{"compound": "Bi1 Sc4 Se3", "space_group": "Pmmm", "method": "r²SCAN", "elastic constant C44 [GPa]": 28.8, "elastic constant C55 [GPa]": 78.9, "elastic constant C66 [GPa]": 25.7}
{"compound": "PbFCl-type NdOCl", "system": "O-on-Cl antisite defect, at the chemical potential limit most favorable to the defect", "method": "r2SCAN with HSE06 band edges", "formation energy at the VBM for charge state +1 [eV]": -0.03, "formation energy at the VBM for charge state 0 [eV]": 1.79, "formation energy at the VBM for charge state -1 [eV]": 4.23}
{"compound": "Ir1 La1 Mg1 O6", "space_group": "P312", "method": "r²SCAN", "remark": "metallic, and in good metals electrons carry most of the heat", "K/G": 2.86, "longitudinal sound velocity vL [km/s]": 5.38, "transverse wave speed cT [km/s]": 2.62, "Debye-averaged speed of sound [km/s]": 2.95, "Debye temperature (ΘD) [K]": 370, "amorphous limit of the lattice thermal conductivity [W m-1 K-1]": 1.0}
{"compound": "TlNpSn2I8", "space_group": "P2/m", "method": "r2SCAN+U", "mean Bader charge on thallium atoms [e]": 0.60, "mean Bader charge on neptunium atoms [e]": 1.85, "mean Bader charge on tin atoms [e]": 1.02, "mean Bader charge on iodine atoms [e]": -0.56}
{"compound": "RbAmO2(CO3)", "space_group": "P63/mmc", "method": "r²SCAN", "E_above_hull [meV/atom]": 10, "cohesion energy [eV atom⁻¹]": 5.28, "crystal density [g/cm^3]": 5.80, "formation energy E_f calculated with spin–orbit coupling (SOC) [eV atom⁻¹]": -2.213}
{"compound": "Ag1 Au4", "space_group": "C2/m", "method": "r²SCAN", "absorption cross section per unit volume of a small sphere in water from 400 to 700 nm [μm²/μm³]": 35, "absorption cross section per unit volume of a small sphere in water from 700 to 1350 nm [μm²/μm³]": 0.75}
{"compound": "Hg2 Li1 S4 Tl1", "space_group": "I-42m", "method": "r2SCAN+rVV10 shifted to the HSE06 gap", "n(0)": 2.64, "ε_inf": 6.96, "real part of the complex refractive index at 589 nm": 2.85, "Δn(λ → ∞)": 0.010, "589 nm birefringence": 0.046, "absorption threshold for vertical transitions at α = 1 μm⁻¹ [eV]": 1.36}
{"compound": "F6 Li2 Mn1", "space_group": "P-3m1", "method": "r2SCAN+U", "lithium phonon band centre [cm⁻¹]": 335, "manganese phonon band centre [cm⁻¹]": 384, "fluorine phonon band centre [cm⁻¹]": 329}